Task: estimate the PET-OMAD-S (machine-learned potential) result for Cd4ZnS3Se2 [R3m].
Answer: cell volume V (hexagonal axes, 30 atoms) 747.1 Å³ and volume per atom 24.90 Å³

Q: What does r2SCAN+D3(BJ)-ATM give for RbIF6 [R-3]?
A: The cell volume V (hexagonal axes, Z = 3) is 396.1 Å³.

Task: estimate the HSE06 result for TiAcBaS4 [P4/nmm].
Answer: cell volume V (Z = 2) 374.1 Å³

Task: estimate the HSE06+D3 result for InPS4 [I-4].
Answer: cell volume V 277.1 Å³ and number of atoms in the cell 12

Task: estimate the r2SCAN result for Al2GeTe [I-42d].
Answer: cell volume V 428.2 Å³ and number of formula units Z 4

Task: estimate the r2SCAN+rVV10 result for Rh2CuSi [Fm-3m].
Answer: cell volume V (16 atoms) 197.5 Å³

Task: estimate the SevenNet-0 (machine-learned potential) result for MoWSi4 [P4/mmm].
Answer: cell volume V 81.97 Å³, number of formula units Z 1 and volume per atom 13.66 Å³

Task: estimate the MACE-MPA-0 (machine-learned potential) result for La2BaCl8 [C2/m].
Answer: cell volume V (Z = 2) 611.3 Å³ and volume per atom 27.79 Å³

Task: estimate the MACE-MPA-0 (machine-learned potential) result for Ti2Y2O3S3 [P-4m2].
Answer: cell volume V (10 atoms) 177.6 Å³ and volume per atom 17.76 Å³

Q: What does r2SCAN+D3(BJ) give for ThCaF6 [Fm-3m]?
A: The cell volume V is 720.7 Å³ and the number of atoms in the cell is 32.

Task: estimate the HSE06 result for Ni2TaTiSi2 [Amm2].
Answer: cell volume V 161.7 Å³ and number of formula units Z 2

Task: estimate the r2SCAN result for hexagonal Mn5Si3 [P63/mcm].
Answer: cell volume V (16 atoms) 202.2 Å³ and volume per atom 12.64 Å³